Formula; Symmetry; Theory; Remark; Result
Mn3NiSi4; P21; r2SCAN; -; volume of the unit cell (16 atoms) 184.8 Å³
Ag5Sr; P6/mmm; r2SCAN+SOC; -; "volume of the unit cell 129.6 Å³; number of atoms in the cell 6; volume per atom 21.60 Å³"
BiS3Sc; P21/m; WC; -; "volume of the unit cell (Z = 2) 249.3 Å³; volume per atom 24.93 Å³"
B2 TaRu; Pm-3m; PBE; -; volume of the unit cell (Z = 1) 31.77 Å³
WMo2ReSe8; Pmm2; PBE+D3(BJ); -; "volume of the unit cell 235.1 Å³; number of atoms in the cell 12; volume per atom 19.59 Å³"
HfO6PtTi; P312; r2SCAN+U; -; volume of the unit cell (9 atoms) 101.1 Å³
CaO6SrTi2; Amm2; rigid-ion Morse (force field); doubtful; volume of the unit cell (20 atoms) 234.3 Å³
Cd4S3SeTe2Zn2; C2; PBEsol; -; "volume of the unit cell (Z = 2) 628.7 Å³; volume per atom 26.19 Å³"
MgCdTe2; I-42d; PBEsol+D3; -; "volume of the unit cell 534.3 Å³; number of formula units Z 4; volume per atom 33.40 Å³"
C4Ge4La; P-6m2; r2SCAN; -; volume of the unit cell (Z = 1) 178.4 Å³
Al2As5B2In4Sb3; Amm2; MACE-MPA-0 (machine-learned potential); -; "volume of the unit cell 825.2 Å³; number of atoms in the cell 32"
Co2Ni3Pt2; I4/mmm; PET-OMat-S (machine-learned potential); -; volume of the unit cell (Z = 2) 173.1 Å³
C2Cl5N; P21/m; r2SCAN+rVV10; -; "volume of the unit cell 363.2 Å³; number of formula units Z 2"
CaGaLaSi; Amm2; vdW-DF; -; "volume of the unit cell 217.0 Å³; number of formula units Z 2"
AlIrTaTc; F-43m; PBEsol; -; "volume of the unit cell (Z = 4) 235.3 Å³; volume per atom 14.70 Å³"
Bi2Ga2InP; I-4m2; MACE-MPA-0 (machine-learned potential); doubtful: it relaxed to a cell whose proportions differ from the given one's by over 8%; "volume of the unit cell 363.1 Å³; number of formula units Z 2"
GeTaTi; P-62m; r2SCAN; -; "volume of the unit cell 146.3 Å³; number of atoms in the cell 9"
TeO3; R-3c; r2SCAN+rVV10; -; volume of the unit cell (hexagonal axes, 24 atoms) 272.4 Å³
NaLi2Sb; Amm2; PBEsol; -; "volume of the unit cell 239.0 Å³; number of formula units Z 2; volume per atom 29.88 Å³"
Hf3Zr3C; P1; PET-MAD-S 1.6 (machine-learned potential); -; "volume of the unit cell (7 atoms) 145.2 Å³; volume per atom 20.74 Å³"
ordered In0.5Al0.5O; Cm; rVV10; -; "volume of the unit cell 281.2 Å³; number of atoms in the cell 16; volume per atom 17.58 Å³"
P4Pd4Zr3; I-42m; PBEsol; -; volume of the unit cell (22 atoms) 371.3 Å³
fluorite-type AuIn2; -; r2SCAN; -; volume of the unit cell (Z = 4) 284.3 Å³
Cs2CuGaCl6; R3m; r2SCAN+rVV10; -; "volume of the unit cell (hexagonal axes) 805.5 Å³; number of atoms in the cell 30"